First-principles data

compound & symmetry & theory & result \\
\hline
Ge$_{2}$Si$_{3}$ & No. 8 & Tersoff (force field) & unit cell volume 420.4 Å³; number of formula units Z 4 \\
Cs2LiBiBr6 & Fm-3m & PBE+D3 & unit cell volume 1421 Å³; number of formula units Z 4 \\
TiWMoNi & No. 216 & DFT-PBE & unit cell volume 235.8 Å³; number of atoms in the cell 16 \\
Cs4Pb3Sn & P-43n & r2SCANh & unit cell volume (Z = 8) 3247 Å³; volume per atom 50.74 Å³ \\